At the r2SCAN level, the (10-11) facet of LuNi4B (P6/mmm) (non-spin-polarized) shows an E_vac − EF of 3.94 eV.